DFT results

monoclinic Rb2HgTcCl6 in C2/m; r2SCAN+rVV10 shifted to the HSE06 gap; calculated optical absorption onset relative to E_g 0.13 eV; photon energy hν at the 10 per micron onset of direct absorption 2.62 eV; absorption coefficient at 589 nm from direct transitions 0.00 per μm; theoretical maximum power conversion efficiency of a 0.5 μm thick solar cell from direct absorption 10.3 %